rhombohedral LuSF [R-3m], +2.25% shear deformation between [0001] and [11-20] | PBEsol | lowest optical phonon at the zone centre (negative if imaginary): 42.98 cm⁻¹ | mean electronic relative permittivity: 5.201 | long-wavelength refractive index (mean over directions): 2.281
TlCaTmBr6 [P-31c] | r2SCAN+rVV10 | energy of formation: -1.92 eV per atom